Be2EuSi2O7 (C2, monoclinic) | DFT-r2SCAN | cell volume V (Z = 2): 256.3 Å³ | volume per atom: 10.68 Å³
Zn6Sr (P4/mmm, tetragonal) | DFT-r2SCAN (remark: doubtful) | cell volume V: 137.8 Å³ | number of atoms in the cell: 7
MoY6Sb2 (P-62m, hexagonal) | DFT-r2SCAN | volume of the unit cell (9 atoms): 252.9 Å³ | volume per atom: 28.10 Å³
Cu4Hf8CsSi8P4Se4Br (Cmmm, orthorhombic) | r²SCAN+rVV10 | volume of the unit cell (60 atoms): 1102 Å³
zinc-blende AlAs | PBE+D3(BJ) | unit cell volume: 182.2 Å³ | number of formula units Z: 4 | volume per atom: 22.77 Å³
cubic SrF2 | r²SCANh | cell volume: 193.2 Å³ | number of atoms in the cell: 12 | volume per atom: 16.10 Å³
TiZr4 (R-3m) | TM | unit cell volume (hexagonal axes): 322.3 Å³ | number of formula units Z: 3
AgMnY2 (P4/mmm, tetragonal) | DFT-r2SCAN | unit cell volume: 95.20 Å³ | number of formula units Z: 1 | volume per atom: 23.80 Å³
InCdCu4 (F-43m, cubic) | DFT-r2SCAN | unit-cell volume (Z = 4): 347.0 Å³
Ta11LiSi24 (C2, monoclinic) | DFT-PBEsol | volume of the conventional unit cell: 1027 Å³ | number of formula units Z: 2 | volume per atom: 14.26 Å³
CaMoO4 (Cmcm) | DFT-r2SCAN | unit cell volume: 351.8 Å³ | number of formula units Z: 4
V5Mo4Re (P4/mmm) | DFT-r2SCAN | cell volume (Z = 1): 141.8 Å³
Cu2YHoO4 (P-3m1, trigonal) | DFT-r2SCAN | unit cell volume: 121.4 Å³ | number of atoms in the cell: 8 | volume per atom: 15.17 Å³
MoRh2Cu (C2/m) | DFT-r2SCAN | volume of the unit cell: 1967 Å³ | number of atoms in the cell: 144 | volume per atom: 13.66 Å³
LaNaK2F6 (I4/m, tetragonal) | DFT-r2SCAN | cell volume V: 350.3 Å³ | number of formula units Z: 2 | volume per atom: 17.51 Å³
ZnTe (R3m, rhombohedral) | r²SCAN+D4 | volume of the conventional unit cell (hexagonal axes, Z = 9): 508.0 Å³ | volume per atom: 28.22 Å³
Pt2SSe2Te (P21, monoclinic) | rVV10 | unit-cell volume: 296.9 Å³ | number of atoms in the cell: 12 | volume per atom: 24.74 Å³
Hf5Sc (P-62m, hexagonal) | DFT-r2SCAN | volume of the unit cell: 135.2 Å³ | number of atoms in the cell: 6
CdPt (P4/mmm, tetragonal) | DFT-r2SCAN | cell volume V: 34.28 Å³ | number of atoms in the cell: 2
WV2S6 (C2/m, monoclinic) | r²SCAN+rVV10 | unit cell volume (18 atoms): 324.0 Å³
B2 AlPd | PET-MAD-S 1.6 (machine-learned potential) | unit cell volume: 28.41 Å³ | number of atoms in the cell: 2 | volume per atom: 14.21 Å³
Au2UB2C (I4/mmm, tetragonal) | N12 | cell volume V (12 atoms): 161.1 Å³ | volume per atom: 13.42 Å³
In2Mg2Ca (I4/mmm, tetragonal) | DFT-r2SCAN | unit cell volume (Z = 2): 265.4 Å³
WGeSi2O8 (Pm) | PET-OMAD-S+D3(BJ) (machine-learned potential) | unit cell volume (Z = 1): 106.8 Å³ | volume per atom: 8.901 Å³